Computed values

HgPdP₂O₇ (C2/c), at 300 K by r2SCAN => 50% thermal conductivity accumulation frequency at 100 nm grain size 57 1/cm
Au₄Ag₂Sn₃ (C2/m) by PET-OMat-S (machine-learned potential) => formation energy -0.08 eV per atom
Ta₂NiRu₅B₂ (P4/mbm) by r2SCAN => electric field gradient Vzz at Ta 11.8 ×10²¹ V/m², quadrupole asymmetry parameter for tantalum 0.48, magnitude of the Ta quadrupole coupling constant 905 MHz, highest zero-field quadrupole resonance frequency of the Ta nuclei 189 MHz, electric field gradient Vzz at B 0.25 ×10²¹ V/m², quadrupole asymmetry parameter for boron 0.81
hexagonal Lu(0001)/cubic ZrRu(111) interface by r2SCAN+rVV10 => work of separation (WoS) 4.29 J m⁻², closest atomic contact across the interface 2.57 Å, work function of Lu minus that of ZrRu -0.456 eV
YIrPtGe2 (P4/nmm) by r2SCAN => interband imaginary permittivity ε″ at 0.5 eV 33, interband imaginary permittivity ε″ at 0.75 eV 34, interband imaginary permittivity ε″ at 1 eV 29, interband imaginary permittivity ε″ at 1.25 eV 23, interband imaginary permittivity ε″ at 1.5 eV 20, interband imaginary permittivity ε″ at 2 eV 16
MoIrNi (P2₁/m), -1.5% biaxial strain in the (001) plane, other dimensions held by HSE06 => computed E_gap 0.00 eV
Cu(HSeO3)2 (P21/c) by r2SCAN => second-order elastic constant C11 55.3 GPa, second-order elastic constant C12 28.6 GPa, second-order elastic constant C13 22.5 GPa, second-order elastic constant C22 79.9 GPa, second-order elastic constant C23 36.5 GPa, second-order elastic constant C33 47.2 GPa
ZnHgSe₂ (Cm), +2% uniaxial strain along [001] by SOGGA11 => volume 28.3 Å^3/atom
CaSn₂O₂(PO₄)₂ (Fddd) by r2SCAN => electric field gradient Vzz at P 0.88 ×10²¹ V/m², quadrupole asymmetry parameter for phosphorus 0.39
MoNi3 (Pmmn) by r2SCAN => resistivity ρ at 300 K 22.0 uOhm cm
Tl₂ThBr₄Cl₂ (C2/m) by r2SCAN+rVV10 => me* (18° from a*) 0.39 mₑ, electron mass parallel to the b-axis 0.50 mₑ, electron effective mass at 18° from the c axis 0.85 mₑ
epsilon1-Cu₃Ge by OFR2 => net magnetic moment μ 0.00 Bohr magnetons per atom